DFT results

* B4PAs2Sb (Pmm2): RPA@r2SCAN formation energy -0.1 eV per atom
* LiCaAg₂SnBi (P4̄m2): r2SCAN, for the best-conducting or the mean polarisation (remark: above a zero of ε1 at 2.01 eV that is too damped to count) energy of the lowest plasmon for the best-conducting or the mean polarisation 10.68 eV
* Sc-Cu-Sn compound Sc₂CuSn (P4/mmm): GGA-PBEsol lowest optical phonon at the zone centre (negative if imaginary) 101.1 cm⁻¹
* RbSnPO₄ (P2₁/m): r²SCAN nearest neighbours (P–O) 1.51 Å, nearest neighbours (Sn–O) 2.11 Å, nearest neighbours (Rb–O) 2.83 Å
* FrBi(CO₃)₂ (C2/c): r2SCAN shifted to the HSE06 gap refractive index at 589 nm (at 16° from c) 1.74, refractive index at 589 nm (along b) 1.78, refractive index at 589 nm (at 37° from a) 1.83
* Co-Ni-Pd-Al compound Co₂NiPdAl₄ (R3̄m): r²SCAN electrons per atom (filled shells, Co 3d) 8.0, band centre from the Fermi level (filled shells, Co 3d) -2.25 eV, electrons per atom (filled shells, Ni 3d) 8.9, band centre from the Fermi level (filled shells, Ni 3d) -2.64 eV, electrons per atom (filled shells, Pd 4d) 9.3, band centre from the Fermi level (filled shells, Pd 4d) -4.75 eV
* K2PdBr2Cl2 (Cmmm): r2SCAN+rVV10 shifted to the HSE06 gap refractive index at long wavelengths 1.81, electronic permittivity 3.26, refractive index at 589 nm 1.86, birefringence at long wavelengths 0.289, birefringence at 589 nm 0.355, onset of direct absorption at 1 per μm 3.59 eV
* MoF₃ (molybdenum fluoride) (R3̄c): r2SCAN+U isochoric specific heat at 298 K 0.542 J/(g K)
* MoTeS/WS₂ bilayer: r2SCAN+rVV10 binding energy 17.8 meV/Å², spacing 3.37 Å, interface dipole 0.0539 eV
* D022 VPt3 (I4/mmm): HSE transverse speed of sound in a polycrystal 2.509 km/s, elastic Debye temperature 338.8 K
* Ca₄InSnN₂ (calcium indium tin nitride) (Amm2): r²SCAN states at the Fermi level 0.20 per eV per atom
* MgCoTeO₆ (P3̄1c): r2SCAN+U rms displacement at 298 K (O, c) 0.075 Å, rms displacement at 298 K (O, perpendicular to c) 0.070 Å
* BiSnI₅ (bismuth tin iodide) (C2/m): r2SCAN+rVV10 magnetic moment 0.0 μB per atom
* Cs2SeF6 (P-3m1): HSE calculated band gap 5.5 eV
* C₃₀H₁₀Eu₄O₂₆ (P1̄): r2SCAN+rVV10 shifted to the HSE06 gap calculated onset above band gap 0.06 eV, onset of direct absorption at 10 per μm 2.37 eV, direct absorption at 589 nm 0.00 per μm, efficiency of an ideal solar cell 0.5 μm thick by direct absorption 17.8 %
* Nb-Cr-Mn-Ga compound NbCrMnGa (F4̄3m): r²SCAN interband ε2 (3 eV) 28, interband ε2 (5 eV) 11